First-principles data

compound; space group; case; functional; remark; result; experiment
Pb5(AsO4)3Cl; P63/m; -; r2SCAN shifted to the HSE06 gap + SOC; -; "n⊥c (λ = 589 nm) 2.17; refractive index nc at 589 nm 2.19"; refractive index 2.147 (apatite, at 589 nm, in the basal plane), refractive index 2.12 (mimetesite, single crystal, at 589 nm, along c)
InO8Se2V; Pm; -; r²SCAN; -; "index of refraction (polarization at polar angle 85° from z, azimuth 0° from x) 1.830; index of refraction (polarization at polar angle 5° from z, azimuth 180° from x) 1.937; refractive index for light polarized along the b axis 2.264"; -
stannite CdCu2SiTe4; I-42m; -; r2SCAN+rVV10 with HSE06 band edges; -; "p-type doping limit above the VBM -0.08 eV; n-type doping limit (E_CBM − EF) 0.77 eV"; -
LiAg4F7; P1; -; r²SCAN; -; "mean Bader charge on lithium atoms 0.92 e; mean Bader charge on silver atoms 1.01 e; mean Bader charge on fluorine atoms -0.71 e"; -
F6Na2Ru; P4_2/mnm; -; r²SCAN; -; "electron DOS mass mde 30 m0; conduction-band effective DOS at room temperature 4.1e+21 per cm³; energy separation to the next conduction band of the same spin 0.00 eV; valence band DOS mass 30 m0; hole effective density of states (Nv) at room temperature 4.2e+21 per cm³; VB1–VB2 splitting in the spin channel of the VBM 0.00 eV"; -
barium selenate; I4_1/a; -; r2SCAN shifted to the HSE06 gap; -; "n⊥c (λ = 589 nm) 1.76; refractive index nc at 589 nm 1.75"; -
Bi3CuHf2; P-4m2; Zn atom occupying a Cu lattice site (Zn_Cu), substitution level 1/4; r²SCAN; -; mean density of states in a window of roughly ±0.4 eV centred on EF 0.520 states/eV per atom; -
CsRbLi2Te2; P4mm; -; r²SCAN; -; conduction-band effective mass 0.27 m0; -
CrIrRh; I4mm; -; r²SCAN; -; "Vzz at the Cr nucleus -1.73 ×10²¹ V/m²; η of the EFG at Cr 0.04; magnitude of the Cr quadrupole coupling constant 6.27 MHz; highest pure quadrupole resonance frequency of chromium 3.14 MHz; Vzz at the Rh nucleus -0.92 ×10²¹ V/m²; η of the EFG at Rh 0.68"; -
Mg3Se3TeZn; Pmm2; -; MACE-MPA-0 (machine-learned potential); -; "isotropic shear modulus μ (Hill approximation) 18.64 GPa; Young's modulus (Voigt–Reuss–Hill average) 49.33 GPa; isotropic Poisson ratio (VRH) 0.323; longitudinal sound velocity vl (polycrystalline) 4.365 km s⁻¹; aggregate shear-wave velocity VS 2.230 km s⁻¹; Debye characteristic temperature from elastic data 245.4 K"; -
Sc6In2CO; Fm-3m; -; r²SCAN; -; "Im ε_inter at ħω = 3 eV 14; Im ε_inter at ħω = 5 eV 5.7"; -
Ba2S3Zn (101) surface; Pnma; Ba-terminated, with 2 S and BaS beneath; r2SCAN+rVV10; -; "filled surface-state position with respect to the VB maximum 0.44 eV; scalar surface stress ½ Tr f (positive if tensile) -0.1 N/m"; -
lithium triniobate; Cm; -; r²SCAN; -; ΔEf -2.80 eV/atom; -
beta-Ga2O3; C2/m; Mg on Ga's site next to a vacancy of O; PBE0; -; "E_bind (Mg_Ga^-1 + V_O^+2 → (Mg_Ga–V_O)^+1, positive means attraction) 0.79 eV; E_bind (Mg_Ga^-1 + V_O^0 → (Mg_Ga–V_O)^-1, positive means attraction) 0.27 eV"; -
iron monosulfide; P6_3/mmc; -; MVS; -; "mean density of states in a window of roughly ±0.2 eV centred on EF 1.070 states/eV per atom; ⟨vF⟩ 2.437 10⁵ m/s"; -
AlGaPt4Sc2; P4/mmm; -; r²SCAN; -; "unscreened free-electron (Drude) plasma energy 6.20 eV; smallest principal value of unscreened ħω_p 6.13 eV; first (lowest) plasmon energy 14.21 eV; −ε′/ε″ (633 nm) 1.6; solar energy absorption of an opaque layer 32 %; VLT (10 nm film) 57 %"; -
MgHgSe2; Pmn21; holes; HSE06 + SOC; -; "highest power factor normalised by the relaxation time at room temperature 4.5 ×10¹⁰ W/(m K² s); highest power factor normalised by the relaxation time at 600 K 12 ×10¹⁰ W/(m K² s); highest power factor normalised by the relaxation time at 900 K 23 ×10¹⁰ W/(m K² s)"; -
GeNiS3; C2/m; CB electrons; r2SCAN + SOC; The undoped crystal's own electrons and holes change the coefficient by 10 μV/K or more up to 10¹⁸ per cm³ at 900 K, and the second set's often at heavier doping and lower temperature too. Those values hang on the gap, and on giving electrons and holes the same relaxation time. r2SCAN usually makes a gap too narrow; "Seebeck coefficient at 600 K and a carrier concentration of 1e+18 cm⁻³ -654 uV/K; Seebeck coefficient at 600 K and a carrier concentration of 1e+19 cm⁻³ -457 uV/K; Seebeck coefficient at 600 K and a carrier concentration of 1e+20 cm⁻³ -268 uV/K; Seebeck coefficient at 600 K and a carrier concentration of 1e+21 cm⁻³ -126 uV/K"; -
Cr5KS8 (91-1) surface; C2/m; terminated by CrS3 (out of Cr5KS8), with KCr4S5 (out of Cr5KS8) and Cr5KS8 beneath; r²SCAN; -; sphere-integrated magnetic moment of the topmost chromium atoms 2.56 μ_B; -
InxGa1−xAs (x = 0.125)/InxAl1−xP (x = 0.6875) heterostructure grown on GaAs(001); -; -; HSE06 + SOC; -; "conduction band offset ΔEc (positive if lower in the first layer) 0.444 eV; valence band offset ΔEv (positive if lower in the second layer) 0.603 eV; calculated energy gap of the first layer 1.09 eV; calculated energy gap of the second layer 2.14 eV"; -
Al2Mg2S5; P-3m1; vacancy on the Al sublattice (V_Al); r2SCAN+rVV10 with HSE06 band edges; further charges may be stable; "zero-phonon line energy E_ZPL for capture of a hole by the defect with charge -2 1.49 eV; classical barrier ΔEb for non-radiative hole capture in the -2 charge state 0.04 eV"; -
Bi3Ga4P; R3m; -; r²SCAN; -; V/N 28.9 A^3/atom; -
trigonal SiO2 (10-10)/Mg2PN3 (100) stack; -; -; r2SCAN+rVV10 with HSE06 band edges; -; "valence band offset ΔEv (positive if lower in the substrate) -3.43 eV; conduction band offset ΔEc (positive if lower in the substrate) -0.72 eV"; -
PPd5; C2/m; -; r²SCAN; -; "Vzz at the P nucleus -1.78 ×10²¹ V/m²; η of the EFG at P 0.60"; -